[DFT (PBEsol)] Rb3CaNb4(PO4)8 in P1 (remark: the magnetic order is undecided): max. atomic moment = 0.15 Bohr magnetons, magnetisation μ0M = 0.02 T, modulus of the electron spin polarization P(EF) = 93 %
[hybrid DFT (HSE06)] Na4InI5 in Immm, with the lattice vectors of Na4AgI5: calculated energy gap = 2.72 eV
[r2SCAN+U] CaNiVO(PO4)2 in Pnma: Néel point = 22 K, mean-field critical temperature = 84 K, Curie-Weiss temperature θCW = 64 K
[r2SCAN+rVV10] Y6GeSb3Se2 in C2/m: hyperbolic window width = 0.00 eV, mean imaginary dielectric constant ε₂ due to interband transitions at wavelengths of 800 to 2500 nm = 4.1
[r2SCAN+rVV10] tellurium(VI) oxide in C2/m: hole density-of-states effective mass = 7.5 m_0, 300 K effective density of valence-band states NV = 5.1e+20 per cm³, energy separation between the two highest valence bands = 0.01 eV
[r2SCAN + SOC] RbGaThBr6 in P-31c: spin splitting ΔEVB = 0.00 meV, coefficient α of the SOC-induced valence-band spin splitting = 0.00 eV Å, conduction band spin-splitting energy = 0.00 meV, spin-splitting coefficient αCB = 0.00 eV Å
[DFT (r2SCAN)] ordered HgSe0.5Te0.5 in P3m1, +1.5% axial strain in the [1-100] direction: lowest optical phonon frequency at Γ (imaginary shown as negative) = 15.85 cm^-1
[DFT (r2SCAN)] TaPd4Au4 in I4/mmm: G-modulus = 52.9 GPa, modulus of elasticity in tension = 144 GPa, Poisson's ratio σ = 0.36, theoretical density = 15.9 g/cm³, bulk modulus (K) = 175 GPa, elastic anisotropy index Aᵁ = 0.62
[DFT (LDA)] L12 NbRu3 in Pm-3m, substitutional aluminum impurity at the ruthenium site (AlRu), on 1 of 24 sublattice sites: D(E) averaged from about 0.4 eV below to about 0.4 eV above EF = 1.056 states/eV per atom
[DFT (r2SCAN)] AgZn2AlSe4 in I-42m: bulk elastic modulus = 63 GPa
[r2SCAN + SOC] Mn2Co in I4/mmm: m_orb(Co) for M ∥ c = 0.046 Bohr magnetons, μ_orb of Co (spins ∥ b) = 0.050 Bohr magnetons
[r2SCAN+D3(BJ)] PbCdBr2I2 in C2/m, 2D form, 1-layer (remark: doubtful): hole eff. mass (directional harmonic avg.) = 0.855 m_0
[DFT (r2SCAN)] Tl4Ba3O9 in R3: basal-plane hole effective mass = 1.6 m_0, m*h,∥c = 3.0 m_0
[hybrid DFT (HSE06)] CuGePS in R3m, substitutional carbon impurity at the phosphorus site (CP): (1-/0) thermodynamic transition level above the valence band edge = 0.05 eV, (1-/0) thermodynamic transition level below the conduction band edge = 0.59 eV
[DFT (r2SCAN)] CaYPd2 in P4/mmm: minimum Y–Pd interatomic distance = 2.96 Å, minimum Ca–Pd interatomic distance = 3.13 Å
[DFT (r2SCAN)] wurtzite beryllia in P63mc, defect pair of a substitutional lithium impurity at the beryllium site and a substitutional fluorine impurity at the oxygen site (LiBe–FO): (0/1+) thermodynamic transition level above the valence band edge = -0.20 eV, (2-/0) thermodynamic transition level above the valence band edge = 7.81 eV